Calculated properties

FeAu2InO6 [C2/c, no. 15] was studied in HSE06, where its theoretical band gap equals 2.31 eV.
Within r²SCAN+rVV10, alpha-platinum dioxide [P-3m1, no. 164] is found to have a cohesive energy with spin-orbit coupling of 4.39 eV/atom.
NbV2Ga [P4/mmm, no. 123] was studied in r2SCAN, where its volume equals 15.2 Å³/atom.
Within HSEsol, the (10-11) surface of Pd2Ni2Zn3 [R-3m] (10.5 Å film) is found to have a theoretical band gap of 0.00 eV.
K2AgCuCl6 [C2/m, no. 12] was studied in r²SCAN+U+rVV10, where its mean Bader basin volume (K) equals 21.6 Å³, its mean Bader basin volume (Ag) equals 16.0 Å³, its mean Bader basin volume (Cu) equals 10.4 Å³ and its mean Bader basin volume (Cl) equals 28.3 Å³.
BaTi11O20 [P-1] was studied in r²SCAN+U, where its net moment equals 0.00 μB/atom.
A neutral Rh vacancy in TiRhAs [Pnma] (Rh-rich) was studied in r2SCAN, where its unrelaxed formation energy equals 1.55 eV and its change of net moment equals 0.0 μB.
NbPt3 [P21/m] was studied in r2SCAN, where its elastic constant (C11) equals 434 GPa, its elastic constant (C12) equals 189 GPa, its elastic constant (C13) equals 193 GPa, its elastic constant (C22) equals 458 GPa, its elastic constant (C23) equals 172 GPa and its elastic constant (C33) equals 446 GPa.